hybrid DFT (HSE06) gives B2 CoFe (space group Pm-3m) (-3% biaxial strain in the (111) plane, other dimensions held) a lowest q = 0 optical phonon frequency ν_opt (minus sign if imaginary) of 286.6 cm-1.